Crystal & Space group & Case & Functional & Lowest zone-centre optic mode frequency (negative when imaginary) [cm⁻¹] \\
\hline
Sc6AlN7 & Immm & - & MACE-MPA-0 (machine-learned potential) & -102.0 \\
L21 NbRu$_2$Al & - & ε_[001] = -0.8%, uniaxial & SevenNet-0 (machine-learned potential) & 27.78 \\
HgHf$_2$Ti & P4/mmm & lattice fixed to that of MgHf$_2$Ti & hybrid DFT (HSE06) & 53.32 \\
Mg$_5$S$_3$SeTe & R3m & - & DFT (r2SCAN) & 33.25 \\